Simulation summary

CoBrCl (Pmm2, #25) by r²SCAN+rVV10 -> net moment 0.00 μB/formula unit
NpPt (Cmcm, #63) by r²SCAN -> magnetic moment per formula unit 0.00 μB
ZrTiVMn3 (P4mm, #99) by r²SCAN -> magnetic moment 4.77 μB per formula unit
tetragonal Cu3AsS4 by HSEsol -> net magnetic moment 0.00 μB/formula unit
Rb4KPd3F12 (Im-3m, #229) by r²SCAN -> net moment 0.00 μB/formula unit
Te4IBr (C2/m) by rev-vdW-DF2 -> total magnetic moment 0.00 μB/formula unit
Mn11Pb2As6 (P4mm) by r²SCAN (remark: the magnetic order is undecided) -> magnetic moment 3.87 μB/formula unit
CsMn4S8 (R-3m, #166) by r²SCAN+rVV10 -> net moment 5.21 μB/formula unit
CrIr3 (Pm-3m, #221) by GGA-PBEsol -> net magnetic moment 1.21 μB/formula unit
Ba2SnSbO6 (Fm-3m, #225) by r²SCAN -> total spin moment per formula unit 0.00 μB
Mg2HfTiO6 (R3) by GGA-PBE -> magnetic moment 0.00 μB/formula unit
La2Ti3O9 (P21/m, #11) by r²SCANh -> magnetic moment 0.00 μB per formula unit
Rh3AlC (Pm-3m, #221) by r²SCAN -> net magnetic moment per f.u. 0.00 μB
Ti2TaGe2 (P4/mbm, #127) by r²SCAN -> net moment per formula unit 0.00 μB
MnZr2TaO8 (C2/m, #12) by r²SCAN+U -> net magnetic moment 4.00 μB/formula unit
Na2ZnSnS4 (I-4, #82) by r²SCAN+rVV10 -> net magnetic moment 0.00 μB/formula unit
VCo5Ga6 (Immm, #71) by r²SCAN (remark: another spin order may be lower) -> net magnetic moment 4.44 μB/formula unit
Fr2NaPuAt6 (Fm-3m) by r²SCAN+rVV10 -> net magnetic moment per f.u. 5.0 μB
Heusler Rh2MnGe (Fm-3m, #225) by DFT-LDA (remark: in its own antiferromagnetic order) -> magnetic moment 0.00 μB per formula unit
NbVP (Pnma, #62) by r²SCAN+rVV10 -> magnetic moment 0.00 μB per formula unit
Tl3AlCl6 (Cmc21) by r²SCAN+rVV10 -> total magnetic moment 0.00 μB per formula unit
K2IrH6 (Fm-3m) by r²SCAN -> net magnetic moment 0.00 μB per formula unit
Rb2PtAu2 (Cmcm, #63) by r²SCAN -> total spin moment 0.00 μB/formula unit
LaTiY2O6 (P3m1, #156) by GGA-PBE (remark: another spin order may be lower) -> magnetic moment 1.0 μB/formula unit